DFT-r2SCAN run on Ba2IrPtZn6 in Fm-3m finished: states at the Fermi level per eV per atom of its element (Ba 5d) = 0.41, states at the Fermi level per eV per atom of its element (Ir 5d) = 0.10, states at the Fermi level per eV per atom of its element (Pt 5d) = 0.079, states at the Fermi level per eV per atom of its element (Zn 3d) = 0.005
DFT-r2SCAN run on MnPt2Al8 in Immm finished: states at the Fermi level per eV per atom of its element (Mn 3d) = 0.48, states at the Fermi level per eV per atom of its element (Pt 5d) = 0.16, states at the Fermi level per eV per atom of its element (Al 3p) = 0.21
DFT-r2SCAN run on V6FeRh in Cmmm finished: states at the Fermi level per eV per atom of its element (V 3d) = 0.66, states at the Fermi level per eV per atom of its element (Fe 3d) = 0.44, states at the Fermi level per eV per atom of its element (Rh 4d) = 0.27
DFT-r2SCAN run on Sc2Au3 in I4/mmm finished: states at the Fermi level per eV per atom of its element (Sc 3d) = 0.65, states at the Fermi level per eV per atom of its element (Au 5d) = 0.054
DFT-r2SCAN run on YPt3Al5 in Pnma finished: states at the Fermi level per eV per atom of its element (Y 4d) = 0.57, states at the Fermi level per eV per atom of its element (Pt 5d) = 0.15, states at the Fermi level per eV per atom of its element (Al 3p) = 0.26
DFT-r2SCAN run on BaGa2Al4 in Cmmm finished: states at the Fermi level per eV per atom of its element (Ba 5d) = 0.38, states at the Fermi level per eV per atom of its element (Ga 4s) = 0.047, states at the Fermi level per eV per atom of its element (Ga 4p) = 0.22, states at the Fermi level per eV per atom of its element (Al 3p) = 0.20
DFT-r2SCAN run on La3Mg2Pd2Si4 in Immm finished: states at the Fermi level per eV per atom of its element (La 5d) = 0.70, states at the Fermi level per eV per atom of its element (La 4f) = 0.061, states at the Fermi level per eV per atom of its element (Pd 4d) = 0.23, states at the Fermi level per eV per atom of its element (Si 3p) = 0.37
DFT-r2SCAN run on YZrCu in P4/nmm finished: states at the Fermi level per eV per atom of its element (Y 4d) = 0.48, states at the Fermi level per eV per atom of its element (Zr 4d) = 0.78, states at the Fermi level per eV per atom of its element (Cu 3d) = 0.11
DFT-r2SCAN run on Ti3Fe20B6 in Fm-3m finished: states at the Fermi level per eV per atom of its element (Ti 3d) = 0.55, states at the Fermi level per eV per atom of its element (Fe 3d) = 0.70, states at the Fermi level per eV per atom of its element (B 2p) = 0.21
DFT-r2SCAN run on CaMg9Al3 in C2/m finished: states at the Fermi level per eV per atom of its element (Ca 3d) = 0.55, states at the Fermi level per eV per atom of its element (Al 3p) = 0.39
DFT-r2SCAN run on VNiRuIr in Pmmm finished: states at the Fermi level per eV per atom of its element (V 3d) = 0.40, states at the Fermi level per eV per atom of its element (Ni 3d) = 0.38, states at the Fermi level per eV per atom of its element (Ru 4d) = 0.66, states at the Fermi level per eV per atom of its element (Ir 5d) = 0.49
r2SCAN+rVV10 run on Y2RhTe in R3m finished: states at the Fermi level per eV per atom of its element (Y 4d) = 0.78, states at the Fermi level per eV per atom of its element (Rh 4d) = 0.22, states at the Fermi level per eV per atom of its element (Te 5s) = 0.024, states at the Fermi level per eV per atom of its element (Te 5p) = 0.12
DFT-r2SCAN run on Y2Au3In5 in Cmc21 finished: states at the Fermi level per eV per atom of its element (Y 4d) = 0.53, states at the Fermi level per eV per atom of its element (Au 5d) = 0.051, states at the Fermi level per eV per atom of its element (In 5s) = 0.043, states at the Fermi level per eV per atom of its element (In 5p) = 0.23
DFT-r2SCAN run on YMnRhGe2 in I-4m2 finished: states at the Fermi level per eV per atom of its element (Y 4d) = 0.46, states at the Fermi level per eV per atom of its element (Mn 3d) = 0.34, states at the Fermi level per eV per atom of its element (Rh 4d) = 0.45, states at the Fermi level per eV per atom of its element (Ge 4s) = 0.015, states at the Fermi level per eV per atom of its element (Ge 4p) = 0.19
DFT-r2SCAN run on Mn2GaB2 in Cmmm finished: states at the Fermi level per eV per atom of its element (Mn 3d) = 0.51, states at the Fermi level per eV per atom of its element (Ga 4s) = 0.015, states at the Fermi level per eV per atom of its element (Ga 4p) = 0.16, states at the Fermi level per eV per atom of its element (B 2p) = 0.10
DFT-r2SCAN run on TaNb2V in P4/mmm finished: states at the Fermi level per eV per atom of its element (Ta 5d) = 0.93, states at the Fermi level per eV per atom of its element (Nb 4d) = 1.12, states at the Fermi level per eV per atom of its element (V 3d) = 1.33
DFT-r2SCAN run on Y2ScRh3 in Cmmm finished: states at the Fermi level per eV per atom of its element (Y 4d) = 0.27, states at the Fermi level per eV per atom of its element (Sc 3d) = 0.29, states at the Fermi level per eV per atom of its element (Rh 4d) = 0.35
DFT-r2SCAN run on Pt7In in Fm-3m finished: states at the Fermi level per eV per atom of its element (Pt 5d) = 1.30, states at the Fermi level per eV per atom of its element (In 5s) = 0.14, states at the Fermi level per eV per atom of its element (In 5p) = 0.096
DFT-r2SCAN run on HfAs2 in Pnma finished: states at the Fermi level per eV per atom of its element (Hf 5d) = 0.12, states at the Fermi level per eV per atom of its element (As 4s) = 0.010, states at the Fermi level per eV per atom of its element (As 4p) = 0.056
DFT-r2SCAN run on Zr2Nb in P4/nmm finished: states at the Fermi level per eV per atom of its element (Zr 4d) = 1.29, states at the Fermi level per eV per atom of its element (Nb 4d) = 1.03
DFT-r2SCAN run on Mg2Ir5AlB2 in P4/mbm finished: states at the Fermi level per eV per atom of its element (Ir 5d) = 0.28, states at the Fermi level per eV per atom of its element (Al 3p) = 0.21, states at the Fermi level per eV per atom of its element (B 2p) = 0.17
DFT-r2SCAN run on Y2Cr4Ge3C3 in C2/c finished: states at the Fermi level per eV per atom of its element (Y 4d) = 0.17, states at the Fermi level per eV per atom of its element (Cr 3d) = 0.29, states at the Fermi level per eV per atom of its element (Ge 4s) = 0.026, states at the Fermi level per eV per atom of its element (Ge 4p) = 0.15, states at the Fermi level per eV per atom of its element (C 2p) = 0.046
DFT-r2SCAN run on Sr2ZnSi in P21/m finished: states at the Fermi level per eV per atom of its element (Sr 4d) = 0.11, states at the Fermi level per eV per atom of its element (Zn 3d) = 0.002, states at the Fermi level per eV per atom of its element (Si 3p) = 0.097
DFT-r2SCAN run on Rh4ZnGa3 in Pmmm finished: states at the Fermi level per eV per atom of its element (Rh 4d) = 0.24, states at the Fermi level per eV per atom of its element (Zn 3d) = 0.009, states at the Fermi level per eV per atom of its element (Ga 4s) = 0.013, states at the Fermi level per eV per atom of its element (Ga 4p) = 0.089